Task: estimate the HSE result for monoclinic Na24AuV7Cl48 (C2/m).
Answer: unit cell volume 4482 Å³, number of atoms in the cell 160 and volume per atom 28.01 Å³

Task: estimate the LDA result for tetragonal RbMnBi (P4/nmm).
Answer: unit cell volume 176.5 Å³ and number of formula units Z 2

Q: What does HSE give for cubic Mg3ZnS4 (P-43m)?
A: The unit cell volume (8 atoms) is 175.6 Å³ and the volume per atom is 21.95 Å³.

Q: What does BEEF-vdW give for rhombohedral TiTa3Zr2N6 (R32)?
A: The volume of the unit cell (hexagonal axes, 36 atoms) is 397.6 Å³.

Q: What does GGA-PBEsol give for cubic Mn3InC (Pm-3m)?
A: The volume of the conventional unit cell is 57.41 Å³, the number of atoms in the cell is 5 and the volume per atom is 11.48 Å³.

Task: estimate the GGA-PBEsol result for rhombohedral CdGa4P4Te (R3m).
Answer: conventional cell volume (hexagonal axes) 670.2 Å³, number of formula units Z 3 and volume per atom 22.34 Å³

Q: What does GGA-PBEsol give for tetragonal Ti2NbBi (P4/mmm)?
A: The conventional cell volume (4 atoms) is 73.68 Å³.

Task: estimate the AM05 result for trigonal Zn2SSe (P3m1).
Answer: conventional cell volume 83.86 Å³, number of atoms in the cell 4 and volume per atom 20.96 Å³

Task: estimate the GGA-PBEsol result for trigonal LiHgSBr (P3m1) (remark: doubtful: two programs disagree under PBEsol).
Answer: conventional cell volume (Z = 1) 101.7 Å³

Task: estimate the PET-OMat-S (machine-learned potential) result for IrGe (Pnma).
Answer: cell volume V 128.1 Å³, number of atoms in the cell 8 and volume per atom 16.01 Å³

Q: What does r²SCAN give for NaTe2 (I4/mcm)?
A: The volume of the unit cell is 376.1 Å³, the number of atoms in the cell is 12 and the volume per atom is 31.34 Å³.

Task: estimate the AM05 result for L12 CrNi3.
Answer: volume of the conventional unit cell 42.50 Å³, number of atoms in the cell 4 and volume per atom 10.62 Å³

Task: estimate the r2SCAN+rVV10 result for orthorhombic samarium metaphosphate (SmP3O9) (C222_1).
Answer: unit-cell volume 674.4 Å³ and number of atoms in the cell 52

Q: What does rev-vdW-DF2 give for monoclinic Pb2Sn2HgTe5 (Cm)?
A: The cell volume V is 692.2 Å³, the number of formula units Z is 2 and the volume per atom is 34.61 Å³.

Task: estimate the HSE result for tetragonal BaMgAl3 (I-4m2).
Answer: conventional cell volume 250.6 Å³, number of atoms in the cell 10 and volume per atom 25.06 Å³

Q: What does BEEF-vdW give for Ru3Co2Rh3 (Pmm2) (remark: doubtful)?
A: The volume of the conventional unit cell (Z = 1) is 107.4 Å³.

Task: estimate the HSE result for L12 Pd3Ag.
Answer: unit-cell volume 62.06 Å³ and number of formula units Z 1

Task: estimate the r²SCAN result for Eu3YV4O16 (C222).
Answer: conventional cell volume 660.5 Å³, number of atoms in the cell 48 and volume per atom 13.76 Å³

Task: estimate the GGA-PBE result for rhombohedral TaNbV3Mn (R3m).
Answer: cell volume V (hexagonal axes, Z = 3) 264.2 Å³ and volume per atom 14.68 Å³

Q: What does GGA-PBEsol give for Co4ZnGa11 (P2/m)?
A: The unit-cell volume (Z = 1) is 241.1 Å³.

Task: estimate the HSE result for hexagonal CaZnSn (P6_3mc).
Answer: volume of the conventional unit cell 143.6 Å³, number of formula units Z 2 and volume per atom 23.94 Å³

Task: estimate the GGA-PBEsol result for orthorhombic Ba3SnO4 (Amm2).
Answer: volume of the conventional unit cell (16 atoms) 314.2 Å³

Q: What does SevenNet-0+D3(BJ) (machine-learned potential) give for orthorhombic Rb5LiS6 (Amm2) (remark: doubtful: it relaxed to a cell whose proportions differ from the given one's by over 8%)?
A: The unit-cell volume is 727.3 Å³ and the number of atoms in the cell is 24.

Task: estimate the r²SCAN result for trigonal BaSrCu2As2 (P-3m1).
Answer: unit cell volume 142.0 Å³, number of formula units Z 1 and volume per atom 23.67 Å³